Ca2MgSn3Te6 (C2/m); r2SCAN+rVV10; formation energy per atom -0.89 eV atom⁻¹
Ge2SeS (Pmc21); r2SCAN + spin-orbit coupling (remark: The undoped crystal's own electrons and holes change the coefficient by 10 μV/K or more up to 10¹⁸ per cm³ at 900 K, and the second set's often at heavier doping and lower temperature too. Those values hang on the gap, and on giving electrons and holes the same relaxation time. r2SCAN usually makes a gap too narrow. HSE06 gives these bands a gap of 1.51 eV); conductivity-to-relaxation-time ratio (undoped, a direction, 600 K) 4.3e-05 ×10¹⁸ per Ω m s; conductivity-to-relaxation-time ratio (undoped, a direction, 900 K) 0.0054 ×10¹⁸ per Ω m s; σ_bb/τ at zero doping and T = 600 K 4.8e-05 ×10¹⁸ per Ω m s; σ_bb/τ at zero doping and T = 900 K 0.0058 ×10¹⁸ per Ω m s; c-axis electrical conductivity per relaxation time σ/τ of the undoped material at 600 K 0.00013 ×10¹⁸ per Ω m s; c-axis electrical conductivity per relaxation time σ/τ of the undoped material at 900 K 0.014 ×10¹⁸ per Ω m s
La7Bi (Fm-3m); r2SCAN meta-GGA; DOS(E_F) (with SOC) 1.00 per eV per atom
Ca₂Rh₃Si (R3̄m, no. 166); r2SCAN meta-GGA; bulk elastic modulus 129 GPa
BaRuIn₃ (R3̄m, no. 166), Pt(Ru), 1 in 7; HSE06 hybrid DFT; substitutional energy -0.81 eV
Na3AsS4 (P-421c); r2SCAN meta-GGA; conduction-band effective mass 0.66 m_e
Fe₄Zn₃ (I4/mmm, no. 139); r2SCAN meta-GGA; Fe–Fe nearest-neighbor distance 2.43 angstrom; minimum iron–zinc bond distance d_min 2.59 angstrom
Sr2Al2Si3 (C2/m); r2SCAN meta-GGA; formation energy per atom -0.37 eV atom⁻¹
La₄BiTeS₂ (Imma, no. 74); r2SCAN+rVV10; mean Bader charge on lanthanum atoms 1.53 e; mean Bader charge on bismuth atoms -1.57 e; mean Bader charge on tellurium atoms -1.38 e; mean Bader charge on sulfur atoms -1.58 e
Cu₃Co₉O₁₆ (C222, no. 21); r2SCAN+U; minimum cobalt–oxygen bond distance d_min 1.89 angstrom; minimum copper–oxygen bond distance d_min 1.93 angstrom
Fe(110) on Hf-ended SrHfO3(101) (orthorhombic perovskite structure); r2SCAN+rVV10 (remark: this method failed a lab check: a work of adhesion's change between two substrates); work of separation (WoS) 1.88 J/m²; W_ad (capped at 2γ_metal) 1.88 J/m²; contact angle 110 degrees
ScPd₆Sb₂ (C2/m, no. 12); r2SCAN meta-GGA; single-crystal elastic constant C46 8.8 GPa
kesterite Ag₂ZnGeS₄ (I4̄, no. 82), N(S); DD-RSH-CAM; (0/-) defect level above the top of the valence band 0.99 eV; (0/-) defect level below the bottom of the conduction band 1.68 eV
Ca2Ti3O8 (C2/m), interstitial H, in the growth that favours it most; r2SCAN with HSE06 band edges (remark: further charges may be stable); ΔE_f(q = +1) with the Fermi energy at the VBM -2.37 eV; ΔE_f(q = 0) with the Fermi energy at the VBM 1.36 eV; ΔE_f(q = -1) with the Fermi energy at the VBM 5.82 eV
EuSb₂O₄I (P4/mmm, no. 123); r2SCAN meta-GGA; frequency of the lowest Γ-point optical mode (negative values denote imaginary frequencies) 51.54 cm⁻¹
InHfTe₂ (R3m, no. 160); r2SCAN+rVV10; reflectance at a wavelength of 450 nm 35 %; reflectance at a wavelength of 550 nm 34 %; reflectance at a wavelength of 633 nm 44 %; reflectance at a wavelength of 650 nm 46 %
LuSbI₆ (C2, no. 5); HSE06+D3(BJ); frequency of the lowest Γ-point optical mode (negative values denote imaginary frequencies) 38.62 cm⁻¹
Lu₅Si₃B (P6₃/mcm, no. 193); r2SCAN meta-GGA; number of electrons in occupied 2p states per B atom 2.3; centroid of the occupied B 2p PDOS (E_F = 0) -1.66 eV
RbTl₃Cr₂Cl₉ (P3̄m1, no. 164); r2SCAN+U+rVV10; net magnetic moment μ 0.47 μB/atom
RbK3Hg4Sb4Te10Se2 (Pm); Boltzmann equation in r2SCAN; relative coherence contribution to the lattice thermal conductivity at room temperature (BTE, r2SCAN) 30.00 %; max-to-min anisotropy ratio of the phonon thermal conductivity at room temperature from r²SCAN BTE calculations 1.30; κ_lat along the lowest-conductivity axis (T = 300 K, BTE, r²SCAN) 0.23 W m⁻¹ K⁻¹; mean phonon Γ/ω at room temperature (r2SCAN BTE) 6.10 %; mean phonon thermal conductivity at room temperature calculated with the r2SCAN functional 0.27 W m⁻¹ K⁻¹
Ca₃Rh₆Sn₅ (Pmmn, no. 59); r2SCAN meta-GGA; plasma frequency ω_p 2.64 eV; Fermi-surface rms average of v_F 4.11 ×10⁵ m/s; electrical resistivity times electron MFP 30.7 ×10⁻¹⁶ Ω m²; smallest principal plasma frequency 1.47 eV; maximum plasma frequency 3.74 eV; best-axis ρλ 15.8 ×10⁻¹⁶ Ω m²
Ni₄B₃ in contact with 3C-SiC(001); r2SCAN meta-GGA; interface energy per unit area 1.41 J/m²
CuTcO₄ (P4̄3m, no. 215); r2SCAN+U+rVV10; volumetric mass density 4.81 g cm⁻³; energy relative to competing phases 21 meV per atom
NbCo₄Al₅ (P4/mmm, no. 123); MACE-MPA-0 (machine-learned potential); formation energy per atom -0.55 eV atom⁻¹